Compound	Symmetry	System	Method	Result	observed
alpha2-Ti₃Al	-	-	PBEsol+DMFT at 600 K with a fixed double counting, paramagnetic	paramagnet's gap by DMFT 0.0 eV; mass enhancement by DMFT 1.23; electronic heat capacity coefficient γ by DMFT, per formula unit 7.5 mJ/(mol K²); largest instantaneous local moment along one axis by DMFT 1.67 μB; paramagnet's largest lasting local moment along one axis by DMFT 0.17 μB	band gap = 0 eV (metallic, no gap)
Fe₃Zn	Fm3̄m, No. 225	double counting: fixed, bands: pbesol, kelvin: 600	PBEsol+DMFT at 600 K with a fixed double counting, paramagnetic	paramagnet's gap by DMFT 0.0 eV; paramagnet's largest lasting local moment along one axis by DMFT 2.22 μB; largest instantaneous local moment along one axis by DMFT 2.54 μB	-
Fe	I4̄3m, No. 217	double counting: fixed, bands: r2scan, kelvin: 600	r2SCAN+DMFT at 600 K with a fixed double counting, paramagnetic	paramagnet's gap by DMFT 0.0 eV; paramagnet's largest lasting local moment along one axis by DMFT 2.33 μB; largest instantaneous local moment along one axis by DMFT 2.68 μB	Fe (Im-3m): band gap = 0 eV (a metal, no gap)
TiFeSi	Pnma	double counting: fixed, bands: pbesol, kelvin: 600	PBEsol+DMFT at 600 K with a fixed double counting, paramagnetic	paramagnet's gap by DMFT 0.0 eV; mass enhancement by DMFT 2.30; electronic heat capacity coefficient γ by DMFT, per formula unit 28.3 mJ/(mol K²); paramagnet's largest lasting local moment along one axis by DMFT 1.10 μB; largest instantaneous local moment along one axis by DMFT 1.97 μB	-
Ba₂RuNbO₆	Pm3̄m, No. 221	double counting: fixed, bands: pbesol, kelvin: 600	PBEsol+DMFT at 600 K with a fixed double counting, paramagnetic	paramagnet's gap by DMFT 0.0 eV; mass enhancement by DMFT 2.01; electronic heat capacity coefficient γ by DMFT, per formula unit 17.5 mJ/(mol K²); paramagnet's largest lasting local moment along one axis by DMFT 0.73 μB; largest instantaneous local moment along one axis by DMFT 1.55 μB	-
Ni2Pd3Cu	P4/mmm	-	PBEsol+DMFT at 600 K with a fixed double counting, paramagnetic	paramagnet's gap by DMFT 0.0 eV; mass enhancement by DMFT 2.06; electronic heat capacity coefficient γ by DMFT, per formula unit 65.9 mJ/(mol K²); largest instantaneous local moment along one axis by DMFT 1.07 μB; paramagnet's largest lasting local moment along one axis by DMFT 0.60 μB	-
MgCo	Fd-3m	-	PBEsol+DMFT at 600 K with a fixed double counting, paramagnetic	paramagnet's gap by DMFT 0.0 eV; mass enhancement by DMFT 1.60; electronic heat capacity coefficient γ by DMFT, per formula unit 6.5 mJ/(mol K²); largest instantaneous local moment along one axis by DMFT 1.48 μB; paramagnet's largest lasting local moment along one axis by DMFT 0.50 μB	-
ScMnAu₄	P4/mmm, No. 123	double counting: fixed, bands: r2scan, kelvin: 600	r2SCAN+DMFT at 600 K with a fixed double counting, paramagnetic	paramagnet's gap by DMFT 0.0 eV; paramagnet's largest lasting local moment along one axis by DMFT 3.81 μB; largest instantaneous local moment along one axis by DMFT 3.92 μB	-